DFT results

CuI [P3m1], ultrathin sheet, 2 ML / PET-OMAD-S+D3(BJ) (machine-learned potential) / cleaving energy 0.56 J/m2
BaSnTe2 [R-3m] / PBEsol / calculated density 5.80 g/cm³
ordered Mg₀.₂Zn₀.₈Ag [C2/m] / r2SCAN / average interband ε2 from 800 to 2500 nm 60.2 / average C_abs/V of a small sphere in water (λ = 700–1350 nm) 2.6 μm² per μm³ / average C_abs/V of a small sphere in water (λ = 400–700 nm) 12.2 μm² per μm³
(S4)(AsF6)2 [C2/m] / HSE06 / calculated VBM–CBM gap 3.53 eV
SrMgSe2 [P4/mmm] / r2SCAN+rVV10 (remark: doubtful) / electron effective mass 0.16 m_e
Cu3Sb [Fm-3m] / PBEsol / wavenumber of the lowest-lying optical phonon at the Brillouin zone centre (negative if imaginary) 84.29 cm-1
BiBrF2 [P21/m] / r2SCAN+rVV10 / heat of formation -2.02 eV/atom
Dy₄O₄(BO₃)Cl [P2₁/c] / r2SCAN+rVV10 (remark: 4f moments left out) / net magnetization 0.00 Bohr magnetons per atom
Cd₂SbI [R3̄m] / r2SCAN+rVV10 / calculated VBM–CBM gap 0.00 eV
anduoite (RuAs₂) / GLLB-SC / calculated VBM–CBM gap 0.57 eV [measured: optical gap 0.8 eV (powder, 295 K, approximate, diffuse reflectance)]
Ca2Y2Te5 [R-3m] / r2SCAN+rVV10 / exfoliation energy per unit area 15.5 meV/Å^2
Mo2TaC2N [P-3m1] / PBEsol / compression modulus 343 GPa
B₂NP [P4̄m2], uniaxial strain ε = -0.5% along [001] / r2SCAN / volume per atom 8.7 Å³ per atom
Li₂B₂S₅ [Cmcm] / r2SCAN+rVV10 with independent particles and HSE06's gap / ε∞ (IPA) 4.35 / Abbe number 17.6 / difference in optical absorption threshold between polarizations 0.07 eV / linear absorption coefficient at a wavelength of 589 nm 0.00 per μm
Y₂Os₃Be [P6₃/mmc] / r2SCAN / solar absorptance of a flat surface 38 % / localised surface plasmon Q factor (−ε1/ε2) for 450 nm light 0.01 / spectral reflectance at 450 nm 56 % / 450 nm reflectivity contrast between light polarizations 8 points
alpha-CoV₂O₆ [C2/m], double counting: following, kelvin: 600 / PBEsol+DMFT at 600 K / magnetic-ion contribution to the states at the poorer edge of that gap 5 %
InTeI [P21/c] / r2SCAN+rVV10 / calculated density 5.24 g/cm³ / energy relative to competing phases -27 meV/atom / E_coh per atom 2.73 eV/atom [measured: density 5.07 g/cm³ (monoclinic, experimental density, not X-ray)]
hcp Ti / r2SCAN / resistivity–mean free path product in the basal plane 12.97 10⁻¹⁶ Ω m² / ρ × λ parallel to the c axis 10.49 10⁻¹⁶ Ω m²
RuFe₂Co [P4/mmm] / PBEsol / wavenumber of the lowest-lying optical phonon at the Brillouin zone centre (negative if imaginary) 163.1 cm-1
B2 RuAl [Pm3̄m], [110], [001] shear strain component = +4.5% / PBEsol (remark: without LO-TO splitting) / highest-frequency Γ mode without LO–TO splitting 354 cm-1
LuBi₂O₄I [P4/mmm] / PBEsol / wavenumber of the lowest-lying optical phonon at the Brillouin zone centre (negative if imaginary) 58.59 cm-1 / mean κ_lat (T = 300 K) 4.932 W m⁻¹ K⁻¹ / κL (⊥ c, 300 K) 6.825 W m⁻¹ K⁻¹ / lattice thermal conductivity parallel to c (300 K) 1.145 W m⁻¹ K⁻¹ / average lattice thermal conductivity of the isotopically pure crystal at 300 K 4.933 W m⁻¹ K⁻¹
ThRuH3 [Pm-3m] / PBE / calculated density 10.57 g/cm³ / energy relative to competing phases 72 meV/atom / E_coh per atom 4.30 eV/atom / DOS at the Fermi level 0.47 per eV per atom
ScNbRhH₂ [P4/nmm] / linear response in PBEsol / λe-ph 0.53
InSb₃Te₂ [P3̄m1] / r2SCAN+rVV10 / calculated density 6.79 g/cm³ / energy relative to competing phases 87 meV/atom / E_coh per atom 2.78 eV/atom / DOS at the Fermi level 0.29 per eV per atom